Compound; Symmetry; Case; Functional; Result
tetragonal Ba5Bi2O2; P4/mmm, no. 123; conduction electrons; HSE06 + SOC; "300 K Seebeck coefficient when doped to 1e+18 carriers per cubic centimeter -297 uV/K; 300 K Seebeck coefficient when doped to 1e+19 carriers per cubic centimeter -140 uV/K; 300 K Seebeck coefficient when doped to 1e+20 carriers per cubic centimeter -42 uV/K"
cubic Y2O3; -; Ca–Zr complex (CaY–ZrY); HSE; "binding energy for EF at midgap (positive means attraction) 0.37 eV; binding energy for EF at the CBM (positive means attraction) -0.18 eV; binding energy for neutral pair from neutral constituents (positive means attraction) 4.89 eV"
tetragonal LaIr2In7; I4/mmm, no. 139; -; r²SCAN; "rigidity modulus 37.9 GPa; E-modulus 98.7 GPa; Poisson ratio 0.30; mass density 9.37 g/cm3; bulk modulus B 83.1 GPa; universal anisotropy factor AU 0.07"
monoclinic Th3Te3H3IBr2; Cm, no. 8; with the lattice vectors of Th3Se3H3IBr2; SevenNet-0+D3(BJ) (machine-learned potential); lowest optical phonon frequency at Γ (imaginary shown as negative) 37.34 cm⁻¹